Simulation summary

According to HSE06, Ba4In6O13 (Iba2) has a calculated band gap of 1.6 eV.
At the HSE06 level, PaMg$_2$K$_3$O$_6$ (C2/m, no. 12) shows a calculated band gap of 5.3 eV.